First-principles data

Formula & Space group & Functional & Softest optical mode frequency at q = 0 (negative if unstable) [cm-1] \\
\hline
orthorhombic MgTaAu$_2$ & Pmmm, No. 47 & HSE06 & 73.15 \\
tetragonal ZrZnAl$_2$ & P4/mmm, No. 123 & PBEsol & 137.6 \\